Computed values

With PBEsol, we obtain for hcp Mg (P6₃/mmc) (ε_biax = +4.5% in the (101̄0) plane) (remark: doubtful) a lowest optical phonon frequency at Γ (imaginary shown as negative) of 98.88 cm^-1.
Calculations on ZnSnSb₂ (I4̄2d) with HSE06 yield a computed minimum direct band gap of 0.312 eV. In the lab, it shows a band gap of 0.4 eV (chalcopyrite, 298 K).
With MS2, we obtain for ordered WS₁.₅Se₀.₅ (P3m1) (pressurized to 1.5 GPa) a computed minimum direct band gap of 1.440 eV.
Calculations on roquesite (CuInS₂) with DD-r²SCANH with spin-orbit coupling yield a computed band-gap energy of 1.05 eV. As measured, it has a band gap of 1.5 eV (chalcopyrite, 298 K).
With LDA, we obtain for GaAl₂P₂As (I4̄m2) a cell volume per atom of 20.6 Å3/atom.
Calculations on hcp Zn (P6₃/mmc) with r2SCAN yield an electronic DOS in a window of about ±0.2 eV centered on the Fermi energy of 0.185 states/eV per atom, an average electron speed at the Fermi level of 14.51 10⁵ m/s, a ħω_p (directional average) of 9.163 eV, a basal-plane Drude plasma energy ħω_p of 8.089 eV, an intraband plasma energy for polarisation parallel to the c axis of 11.00 eV and a product of resistivity and electron mean free path, averaged over directions of 9.625 10⁻¹⁶ Ω m². In the lab, it shows a plasma energy of 10 eV and a plasma energy of 10.01 eV.
Calculations on the (112̄0) surface of AlB₂P₃ (P3m1) (8.5 Å thick film) with HSEsol yield a surface electron affinity χ of 4.56 eV.
Calculations on RhBO₃ (R3̄c) with HSE06 yield a computed band-gap energy of 3.17 eV.